Computed values

β-lithium orthotantalate, $\mathrm{Co_{Li}}$ defect (site 3 of 3), 1/12 substitution by WC (remark: doubtful: it includes the strain energy of another functional's geometry) -> energy of substitution 4.08 eV